{"compound": "Sc4SnCSb", "space_group": "Cmcm", "method": "r2SCAN", "E above hull [meV atom⁻¹]": 32, "E_coh per atom [eV/atom]": 5.15, "electronic DOS g(EF) [per eV per atom]": 0.71, "band-structure Sommerfeld coefficient γ_band [mJ/(mol K²)]": 11.69, "ρ [g/cm3]": 4.87, "E_form (SOC) [eV/atom]": -0.930}
{"compound": "Cr2IrB2", "space_group": "Pnnm", "method": "r2SCAN", "E above hull [meV atom⁻¹]": 20, "E_coh per atom [eV/atom]": 5.65, "electronic DOS g(EF) [per eV per atom]": 0.42, "band-structure Sommerfeld coefficient γ_band [mJ/(mol K²)]": 4.90, "ρ [g/cm3]": 10.36, "E_form (SOC) [eV/atom]": -0.354}
{"compound": "PtCu15Zn4", "space_group": "P4/mmm", "method": "r2SCAN", "E above hull [meV atom⁻¹]": 22, "E_coh per atom [eV/atom]": 3.59, "electronic DOS g(EF) [per eV per atom]": 0.28, "band-structure Sommerfeld coefficient γ_band [mJ/(mol K²)]": 13.4, "ρ [g/cm3]": 9.73, "E_form (SOC) [eV/atom]": -0.087}
{"compound": "CuPt-ordered InSb0.5As0.5", "method": "r2SCAN+rVV10", "E above hull [meV atom⁻¹]": 27, "E_coh per atom [eV/atom]": 3.04, "electronic DOS g(EF) [per eV per atom]": 0.011, "band-structure Sommerfeld coefficient γ_band [mJ/(mol K²)]": 0.06, "ρ [g/cm3]": 5.64, "E_form (SOC) [eV/atom]": -0.255}
{"compound": "YZn11", "space_group": "I41/amd", "method": "r2SCAN", "E above hull [meV atom⁻¹]": 0.0, "E_coh per atom [eV/atom]": 1.92, "electronic DOS g(EF) [per eV per atom]": 0.21, "band-structure Sommerfeld coefficient γ_band [mJ/(mol K²)]": 5.9, "ρ [g/cm3]": 7.36}
{"compound": "La2NiInC", "space_group": "P4/mmm", "method": "PBEsol+DMFT", "coefficient of the T-linear term in the electronic heat capacity [mJ/(mol K²)]": 14.195}
{"compound": "NbAlN2", "space_group": "P3m1", "method": "PBEsol+DMFT", "coefficient of the T-linear term in the electronic heat capacity [mJ/(mol K²)]": 4.984}
{"compound": "Fe6CN2", "space_group": "P-31m", "system": "at 15 GPa", "method": "PBEsol+DMFT", "coefficient of the T-linear term in the electronic heat capacity [mJ/(mol K²)]": 63.864}
{"compound": "K2SrInAs2", "space_group": "Pmc21", "method": "r2SCAN+rVV10", "E above hull [meV atom⁻¹]": 45, "E_coh per atom [eV/atom]": 2.86, "electronic DOS g(EF) [per eV per atom]": 0.21, "band-structure Sommerfeld coefficient γ_band [mJ/(mol K²)]": 2.94, "ρ [g/cm3]": 3.95}
{"compound": "Hf2WV2Se10", "space_group": "P-3m1", "method": "PBEsol+DMFT", "coefficient of the T-linear term in the electronic heat capacity [mJ/(mol K²)]": 59.89}
{"compound": "ZrVRu", "space_group": "Imma", "method": "r2SCAN", "E above hull [meV atom⁻¹]": 55, "E_coh per atom [eV/atom]": 5.99, "electronic DOS g(EF) [per eV per atom]": 0.76, "band-structure Sommerfeld coefficient γ_band [mJ/(mol K²)]": 5.37, "ρ [g/cm3]": 8.25}
{"compound": "ThPtSn", "space_group": "F-43m", "method": "r2SCAN", "isochoric heat capacity CV at T = 50 K [J/(mol K)]": 38.1, "isochoric heat capacity CV at T = 100 K [J/(mol K)]": 61.5, "isochoric heat capacity CV at T = 200 K [J/(mol K)]": 71.1, "isochoric heat capacity CV at T = 298 K [J/(mol K)]": 73.2, "isochoric heat capacity CV at T = 600 K [J/(mol K)]": 74.4, "isochoric heat capacity CV at T = 1000 K [J/(mol K)]": 74.7}
{"compound": "Ru4InSb12", "space_group": "Im-3", "method": "r2SCAN", "E above hull [meV atom⁻¹]": 71, "E_coh per atom [eV/atom]": 3.58, "electronic DOS g(EF) [per eV per atom]": 0.91, "band-structure Sommerfeld coefficient γ_band [mJ/(mol K²)]": 36.5, "ρ [g/cm3]": 8.02, "E_form (SOC) [eV/atom]": -0.160}
{"compound": "Fe8Ge", "space_group": "I4/mmm", "method": "PBEsol+DMFT at 600 K with a fixed double counting", "smaller of the magnetic-ion shares of the valence and conduction band edge states in DMFT, taken as 0 when no gap exists or a wide band sets it [%]": 0.00, "electronic heat capacity coefficient by DMFT [mJ/(mol K²)]": 228.6}
{"compound": "TiCoIrCu", "space_group": "P4222", "method": "PBEsol+DMFT", "coefficient of the T-linear term in the electronic heat capacity [mJ/(mol K²)]": 13.564}
{"compound": "Zr2FeZn", "space_group": "P4/mmm", "method": "r2SCAN", "E above hull [meV atom⁻¹]": 52, "E_coh per atom [eV/atom]": 4.56, "electronic DOS g(EF) [per eV per atom]": 0.72, "band-structure Sommerfeld coefficient γ_band [mJ/(mol K²)]": 6.76, "ρ [g/cm3]": 7.16}
{"compound": "Mn5Co", "space_group": "C2/m", "method": "r2SCAN", "E above hull [meV atom⁻¹]": 24, "E_coh per atom [eV/atom]": 3.57, "electronic DOS g(EF) [per eV per atom]": 0.50, "band-structure Sommerfeld coefficient γ_band [mJ/(mol K²)]": 7.08, "ρ [g/cm3]": 6.76}
{"compound": "Mn6GeSi", "space_group": "P4/mmm", "method": "r2SCAN", "E above hull [meV atom⁻¹]": 37, "E_coh per atom [eV/atom]": 3.67, "electronic DOS g(EF) [per eV per atom]": 0.49, "band-structure Sommerfeld coefficient γ_band [mJ/(mol K²)]": 9.20, "ρ [g/cm3]": 6.74}
{"compound": "ordered Ba0.5Sr0.5In", "space_group": "Pmm2", "method": "r2SCAN", "E above hull [meV atom⁻¹]": 45, "E_coh per atom [eV/atom]": 2.68, "electronic DOS g(EF) [per eV per atom]": 0.46, "band-structure Sommerfeld coefficient γ_band [mJ/(mol K²)]": 2.16, "ρ [g/cm3]": 5.34}
{"compound": "chopinite magnesium phosphate (Mg3(PO4)2)", "space_group": "P21/c", "method": "r2SCAN", "phonon contribution to the entropy (T = 50 K) [J/(mol K)]": 5, "phonon contribution to the entropy (T = 100 K) [J/(mol K)]": 31, "phonon contribution to the entropy (T = 200 K) [J/(mol K)]": 107, "phonon contribution to the entropy (T = 298 K) [J/(mol K)]": 181, "phonon contribution to the entropy (T = 600 K) [J/(mol K)]": 354, "phonon contribution to the entropy (T = 1000 K) [J/(mol K)]": 504, "experiment": "standard entropy 189.2 J/(mol K) (farringtonite, 298 K)"}
{"compound": "Zr4CuGa3", "space_group": "Pmm2", "method": "r2SCAN", "E above hull [meV atom⁻¹]": 48, "E_coh per atom [eV/atom]": 4.94, "electronic DOS g(EF) [per eV per atom]": 0.88, "band-structure Sommerfeld coefficient γ_band [mJ/(mol K²)]": 16.56, "ρ [g/cm3]": 7.00}
{"compound": "amorphous Al39La37Mg24 oxide", "method": "r2SCAN+rVV10", "remark": "a learned potential made the glass", "vibrational entropy at 300 K [k_B per atom]": 2.33, "zero point energy EZP [meV atom⁻¹]": 70.8}
{"compound": "Pd2AgZn", "space_group": "P-1", "method": "PBEsol+DMFT", "coefficient of the T-linear term in the electronic heat capacity [mJ/(mol K²)]": 2.980}
{"compound": "LaY4Se5", "space_group": "R-3m", "method": "r2SCAN", "E above hull [meV atom⁻¹]": 3, "E_coh per atom [eV/atom]": 5.36, "electronic DOS g(EF) [per eV per atom]": 0.53, "band-structure Sommerfeld coefficient γ_band [mJ/(mol K²)]": 12.6, "ρ [g/cm3]": 5.97}
{"compound": "ZrTi4Ir", "space_group": "C2/m", "system": "+0.75% biaxial strain in the (001) plane", "method": "PBEsol+DMFT", "coefficient of the T-linear term in the electronic heat capacity [mJ/(mol K²)]": 20.598}
{"compound": "ScNb6Sn6", "space_group": "P6/mmm", "method": "r2SCAN", "E above hull [meV atom⁻¹]": 0.0, "E_coh per atom [eV/atom]": 5.09, "electronic DOS g(EF) [per eV per atom]": 0.20, "band-structure Sommerfeld coefficient γ_band [mJ/(mol K²)]": 6.1, "ρ [g/cm3]": 7.92, "E_form (SOC) [eV/atom]": -0.306}
{"compound": "Ti5NbSn2", "space_group": "I4/mmm", "method": "r2SCAN", "E above hull [meV atom⁻¹]": 40, "E_coh per atom [eV/atom]": 4.86, "electronic DOS g(EF) [per eV per atom]": 0.71, "band-structure Sommerfeld coefficient γ_band [mJ/(mol K²)]": 13.44, "ρ [g/cm3]": 6.56, "E_form (SOC) [eV/atom]": -0.312}
{"compound": "CaMg2Cu2Ge2", "space_group": "R-3m", "method": "r2SCAN", "E above hull [meV atom⁻¹]": 28, "E_coh per atom [eV/atom]": 3.38, "electronic DOS g(EF) [per eV per atom]": 0.21, "band-structure Sommerfeld coefficient γ_band [mJ/(mol K²)]": 3.36, "ρ [g/cm3]": 4.62}
{"compound": "NbTaSi2C4", "space_group": "P3m1", "method": "PBEsol+DMFT", "coefficient of the T-linear term in the electronic heat capacity [mJ/(mol K²)]": 7.048}
{"compound": "La2Rh2In", "space_group": "P4/mbm", "method": "PBEsol+DMFT", "coefficient of the T-linear term in the electronic heat capacity [mJ/(mol K²)]": 6.545}
{"compound": "SrPdP", "space_group": "I41md", "system": "-1.5% uniaxial strain along [100], other dimensions held", "method": "PBEsol+DMFT", "coefficient of the T-linear term in the electronic heat capacity [mJ/(mol K²)]": 2.865}
{"compound": "ZnSc6S4", "space_group": "Cmcm", "method": "r2SCAN", "E above hull [meV atom⁻¹]": 0.0, "E_coh per atom [eV/atom]": 5.04, "electronic DOS g(EF) [per eV per atom]": 0.59, "band-structure Sommerfeld coefficient γ_band [mJ/(mol K²)]": 15.4, "ρ [g/cm3]": 3.71}